DFT results

We ran SevenNet-l3i5 (machine-learned potential) on Hf<sub>3</sub>NbO<sub>8</sub> [I-42m] and found that its unit cell volume is 272.6 Å³, its number of atoms in the cell is 24 and its volume per atom is 11.36 Å³.

When Cs<sub>2</sub>MgCl<sub>4</sub> [I4/mmm] is calculated with r²SCAN+rVV10, the cell volume V is 428.7 Å³ and the number of atoms in the cell is 14.